Compound; Space group; System; Method; Remark; Result
rutile ZnF2; P42/mnm; Sc on Zn's site; r²SCAN with HSE06 band edges; further charges may be stable; emission linewidth at 300 K for hole capture by the 0 charge state 0.77 eV
monoclinic GeP; -; C_{P} defect, site 4i at 0.34 0 0.32; r²SCAN+rVV10 with HSE06 band edges; -; PL band width W(300 K) for electron capture by the 0 state 0.24 eV
tetragonal VTa9O25; I-4; N_{O} defect, site 8g at 0.06 0.43 0.49; r²SCAN with HSE06 band edges; further charges may be stable; PL band width W(300 K) for electron capture by the 0 state 0.72 eV
DyNbO4; I41/a; Dy vacancy; r²SCAN with HSE06 band edges; further charges may be stable; PL band width W(300 K) for electron capture by the -2 state 0.79 eV
CsBa2Ta3O10; P4/mmm; Cs on Ba's site; r²SCAN with HSE06 band edges; further charges may be stable; PL band width W(300 K) for electron capture by the 0 state 0.66 eV
CuMg2GaS4; I-42m; S vacancy; r²SCAN with HSE06 band edges; -; PL band width W(300 K) for electron capture by the +2 state 0.61 eV
orthorhombic SnCaO3; Pnma; N_{O} defect, site 8d at 0.2 0.55 0.7; r²SCAN with HSE06 band edges; -; emission linewidth at 300 K for hole capture by the -1 charge state 0.62 eV
orthorhombic CdMg2S3; Fdd2; Cd_{S} defect, site 16b at 0.0 0.25 0.37; r²SCAN with HSE06 band edges; further charges may be stable; emission linewidth at 300 K for hole capture by the +1 charge state 0.48 eV
cubic TiMg6O8; Fm-3m; Al_{Mg} defect; r²SCAN with HSE06 band edges; -; emission linewidth at 300 K for hole capture by the 0 charge state 0.54 eV
tetragonal Ga2SiS; I-42d; Mg_{Ga} defect; r²SCAN with HSE06 band edges; -; PL band width W(300 K) for electron capture by the 0 state 0.28 eV
orthorhombic Nb2Mg3O8; Cmce; Al_{Mg} defect, site 8e at 0.25 0.13 0.25; r²SCAN with HSE06 band edges; further charges may be stable; emission linewidth at 300 K for hole capture by the 0 charge state 0.73 eV
orthorhombic ZnMgSe2; Pna21; Se_{Zn} defect; r²SCAN+rVV10 with HSE06 band edges; -; emission linewidth at 300 K for hole capture by the -2 charge state 0.35 eV
monoclinic TaGaSrO5; C2/c; N_{O} defect, site 8f at 0.1 0.2 0.6; r²SCAN with HSE06 band edges; -; PL band width W(300 K) for electron capture by the 0 state 0.73 eV
beta-LiAsSe2; -; Ge_{As} defect; r²SCAN with HSE06 band edges; -; PL band width W(300 K) for electron capture by the 0 state 0.27 eV
rhombohedral Al10ZnO16; R3m; Va_{O} defect, site 9b at 0.19 0.81 0.02; r²SCAN with HSE06 band edges; further charges may be stable; PL band width W(300 K) for electron capture by the +2 state 0.78 eV
H-type La2Si2O7; P-1; Va_{La} defect, site 2i at 0.24 0.72 0.35; r²SCAN with HSE06 band edges; further charges may be stable; PL band width W(300 K) for electron capture by the -2 state 0.77 eV
Zr3SiO8; I-42m; F on O's site, site 8i at 0.19 0.19 0.16; r²SCAN with HSE06 band edges; further charges may be stable; emission linewidth at 300 K for hole capture by the 0 charge state 0.63 eV
orthorhombic Ge2ON2; Cmc21; N_{O} defect; r²SCAN with HSE06 band edges; -; PL band width W(300 K) for electron capture by the 0 state 0.64 eV
In3AlO6; R-3; Mg on In's site; r²SCAN with HSE06 band edges; -; PL band width W(300 K) for electron capture by the 0 state 0.65 eV